{"formula": "α-quartz SiO2", "sg": "P3221", "xc": "r2SCAN", "linear thermal expansion coefficient perpendicular to the c axis at 300 K [10⁻⁶/K]": 12.45, "thermodynamic Grüneisen parameter γ_th at 300 K": 0.641, "Cp (300 K) [J/(mol K)]": 44.37, "S(298.15 K) [J/(mol K)]": 41.64, "experiment": "linear thermal expansion coefficient = 14 10⁻⁶/K (quartz, in the basal plane, 273 to 373 K), Grüneisen parameter = 0.7 (α, hexagonal, high-temperature value, thermal expansion), heat capacity = 44.39 J/(mol K) (low quartz (α), 298 K), standard entropy = 42.1 J/(mol K) (quartz, 298 K)"}